| compound | symmetry | case | method | result |
|---|---|---|---|---|
| TiTeSe | C2/m | - | r2SCAN+rVV10 | average partial charge on titanium by Bader partitioning 1.59 e; average partial charge on tellurium by Bader partitioning -0.68 e; average partial charge on selenium by Bader partitioning -0.91 e |
| Cs₂Ca₂US₆ | C2/m | - | r2SCAN+rVV10 | number of 5p electrons per cesium atom in filled states 6.0; band center ε_5p − E_VBM of occupied Cs states -7.64 eV; number of 6d electrons per uranium atom in filled states 2.9; number of 5f electrons per uranium atom in filled states 2.7; band center ε_5f − E_VBM of occupied U states -0.88 eV; number of 3p electrons per sulfur atom in filled states 4.8 |
| CuNiF₄ | P2₁/c | at a temperature of 300 K | r2SCAN+U | median free path ℓ of the phonons that carry heat 16 nm; κ-weighted median phonon speed 2.7 km/s; median τ of heat-carrying phonons 5.4 ps |
| C10H10Cl4MnN2 | C2/c | (22-1) surface, ending in H (out of HCl) over half a plane of H, Cl (out of HCl) and CH, from the bulk band edges | r2SCAN+rVV10 | VBM depth below vacuum 5.06 eV |
| tetragonal perovskite lead titanium oxide | - | at a temperature of 600 K | r²SCAN | κ_L along a 3.4 W/(m·K); lattice thermal conductivity along [010] 3.4 W/(m·K); phonon thermal conductivity parallel to c 2.0 W/(m·K) |
| NiPdAlF₆ | C2/c | - | r2SCAN+U | compression modulus 60 GPa |
| Co (0001) [P6₃/mmc]/AlP (111)B [F-43m], fit 2 | - | - | r2SCAN+rVV10 | minimum interfacial distance 2.19 Å; interface dipole Δ -0.906 eV |
| Zr₂Pd₄In₃ | P-3m1 | - | r²SCAN | shear modulus 26.4 GPa; Young's modulus 74.2 GPa; Poisson coefficient 0.40; volumetric mass density 9.54 g/cm^3; bulk modulus (K) 129 GPa; universal elastic anisotropy (A_U) 4.9 |